First-principles data

Task: estimate the r2SCAN+D4 result for P2Te3 (Cm).
Answer: cell volume 303.6 Å³, number of atoms in the cell 10 and volume per atom 30.36 Å³

Task: estimate the PBE result for Zr2WFe3 (P6_3/mmc, hexagonal).
Answer: conventional cell volume 184.0 Å³ and number of formula units Z 2

Q: What does vdW-DF2 give for Sc2CuAl (P4/mmm, tetragonal)?
A: The unit cell volume (Z = 1) is 76.44 Å³.

Task: estimate the PBE result for ZrTiS4 (P4/nbm).
Answer: unit cell volume 237.9 Å³, number of formula units Z 2 and volume per atom 19.82 Å³

Task: estimate the optPBE-vdW result for SiGeBi2Se6 (P31m).
Answer: conventional cell volume 293.1 Å³ and number of atoms in the cell 10

Task: estimate the PET-OMAD-S (machine-learned potential) result for Pt2GeSi (Pmn2_1, orthorhombic).
Answer: volume of the unit cell 124.0 Å³ and number of formula units Z 2

Q: What does HSE06 give for CuAuIn (Imma)?
A: The unit-cell volume (Z = 4) is 234.5 Å³ and the volume per atom is 19.54 Å³.

Q: What does PBEsol give for cesium hexafluoroaurate (R-3, rhombohedral)?
A: The cell volume V (hexagonal axes, 24 atoms) is 434.2 Å³.

Task: estimate the r2SCAN result for BaNi2Ga2 (C2/m, monoclinic).
Answer: unit cell volume 211.3 Å³, number of atoms in the cell 10 and volume per atom 21.13 Å³

Task: estimate the r2SCAN result for Sm2O3 (Ia-3).
Answer: unit-cell volume 1307 Å³ and number of atoms in the cell 80

Task: estimate the rev-vdW-DF2 result for TiZrC2 (P4/mmm).
Answer: cell volume 46.87 Å³ and number of atoms in the cell 4

Task: estimate the r2SCAN+rVV10 result for C15H17N3O2 (P2_1, monoclinic).
Answer: unit cell volume (Z = 2) 628.3 Å³

Task: estimate the r2SCAN result for ScHf3N4 (Cmmm).
Answer: volume of the unit cell (16 atoms) 184.2 Å³

Q: What does r2SCAN give for yttrium orthoaluminate (Pnma, orthorhombic)?
A: The volume of the conventional unit cell (20 atoms) is 203.4 Å³.

Q: What does r2SCAN give for Nb2Cu3Ag (P-6m2, hexagonal)?
A: The cell volume V is 86.83 Å³, the number of atoms in the cell is 6 and the volume per atom is 14.47 Å³.

Q: What does BEEF-vdW give for KInI2 (R3m, rhombohedral)?
A: The cell volume (hexagonal axes, Z = 3) is 569.3 Å³ and the volume per atom is 47.44 Å³.